AgSbO (space group Pnma)
functional: r2SCAN
conventional cell volume: 254.8 Å³
number of atoms in the cell: 12
volume per atom: 21.24 Å³

tiemannite (HgSe)
functional: PBEsol
unit cell volume (8 atoms): 230.6 Å³

Rh5Al (space group P4/mmm)
functional: PET-OMAD-S (machine-learned potential)
unit-cell volume: 80.40 Å³
number of atoms in the cell: 6

CS<sub>2</sub> (space group Cmce)
functional: r2SCAN+D3(BJ)
conventional cell volume (12 atoms): 308.7 Å³